Computed values

CaSnS₃ (space group P2₁/c); r2SCAN+rVV10; volume of the conventional unit cell: 514.4 Å³; number of atoms in the cell: 20
GdFeO₃ (space group Pnma); DFT (PBE); unit cell volume (20 atoms): 233.8 Å³; volume per atom: 11.69 Å³
S2O3F4 (space group P1); r2SCAN+D4; unit cell volume (Z = 2): 266.0 Å³
PtAsS (space group P213); BEEF-vdW; volume of the conventional unit cell (12 atoms): 224.0 Å³
MnFe6PtN2 (space group I4/mmm); r2SCAN meta-GGA; unit cell volume (40 atoms): 452.4 Å³; volume per atom: 11.31 Å³
Ba2ZrPbO6 (space group I4/m); MACE-MPA-0 (machine-learned potential); unit-cell volume (20 atoms): 317.1 Å³
ZnMnGeO₄ (space group P4₃22); r2SCAN+U+rVV10; unit cell volume: 299.6 Å³; number of atoms in the cell: 28
In₂SeS (space group Pmn2₁); MACE-MPA-0 (machine-learned potential); unit-cell volume: 216.3 Å³; number of formula units Z: 2; volume per atom: 27.03 Å³
Sc₂Mg₂CuAuZn₂ (space group P-4m2); r2SCAN meta-GGA; cell volume: 138.3 Å³; number of atoms in the cell: 8
Zr2NbIr (space group Ama2); HSE06 hybrid DFT; unit-cell volume: 297.8 Å³; number of formula units Z: 4
Ag₄Cu₄Bi₃Sb (space group P-43m); MACE-MPA-0 (machine-learned potential); conventional cell volume (12 atoms): 256.0 Å³
rutile HfO₂; MACE-MPA-0 (machine-learned potential); volume of the conventional unit cell: 76.42 Å³; number of atoms in the cell: 6
FePt₂Ni (space group P4/mmm); r2SCAN meta-GGA (remark: not the ground state); unit cell volume (4 atoms): 54.11 Å³; volume per atom: 13.53 Å³
B3 MgTe; vdW-DF; cell volume V (8 atoms): 284.8 Å³; volume per atom: 35.60 Å³
NaW₄P₅ (space group P6₃/mmc); DFT (PBE); unit cell volume (20 atoms): 317.6 Å³
BaAu₂GaAl (space group P4/nmm); r2SCAN meta-GGA; unit cell volume (Z = 2): 227.7 Å³
C5H12CuN2O4 (space group P-1); r2SCAN+rVV10; unit cell volume: 395.0 Å³; number of formula units Z: 2
Na₂AuBi (space group Cmcm); r2SCAN+rVV10; unit cell volume (Z = 4): 417.3 Å³
SrRh₂Ir₃ (space group P6/mmm); r2SCAN meta-GGA; unit cell volume: 105.2 Å³; number of formula units Z: 1
β-Ge3N4 (space group P63/m); SevenNet-0 (machine-learned potential); cell volume V: 178.0 Å³; number of atoms in the cell: 14; volume per atom: 12.72 Å³
MnFe₂Pd₃ (space group P4/mmm); r2SCAN meta-GGA (remark: not the ground state); unit cell volume (6 atoms): 84.80 Å³
MgWC₂ (space group R-3m); r2SCAN meta-GGA; cell volume (hexagonal axes): 130.1 Å³; number of atoms in the cell: 12; volume per atom: 10.84 Å³
NdNi₂SbO₆ (space group P2₁2₁2₁); r2SCAN+U+rVV10; unit cell volume (80 atoms): 937.6 Å³; volume per atom: 11.72 Å³
PbIn₂NpCl₈ (space group P2/m); r2SCAN+U; unit cell volume: 413.3 Å³; number of atoms in the cell: 12; volume per atom: 34.44 Å³
Sr₃CaHg₄O₈ (space group Pm); DFT (PBEsol); conventional cell volume: 243.3 Å³; number of atoms in the cell: 16
Tl₂Ti₂AsPSe₁₀ (space group Cm); rev-vdW-DF2; unit cell volume (32 atoms): 879.8 Å³
W₂V₂Ge₃Si₅ (space group P4mm); DFT-LDA; unit cell volume: 159.9 Å³; number of formula units Z: 1
SrSnF₆ (space group R-3); r2SCAN meta-GGA; conventional cell volume (hexagonal axes, 24 atoms): 316.3 Å³
KPbBr₃ (space group Cmcm); PET-MAD-S 1.6 (machine-learned potential); cell volume V: 703.1 Å³; number of atoms in the cell: 20
Na₂CdO₂ (space group Pnc2); r2SCAN meta-GGA; volume of the unit cell: 285.2 Å³; number of atoms in the cell: 20
Sc7Rh2Se2 (space group Imm2); r2SCAN+rVV10; cell volume: 440.9 Å³; number of atoms in the cell: 22
Sn₃Te (space group P4/mmm); rMS-RPBEl; unit cell volume (Z = 1): 119.7 Å³